First-principles data

crystal; symmetry; theory; result
NiPtAs; P-62m; r2SCAN meta-GGA; "unit-cell volume (9 atoms) 126.5 Å³; volume per atom 14.06 Å³"
MgK2ZnF6; Fm-3m; DFT (PBEsol); "unit-cell volume 520.4 Å³; number of formula units Z 4"
thallium fluoride TlF; F-43m, No. 216; DFT (PBE); unit-cell volume (8 atoms) 232.3 Å³
Cr2OTeI2; Pmm2, No. 25; r2SCAN+rVV10; unit-cell volume (Z = 1) 153.1 Å³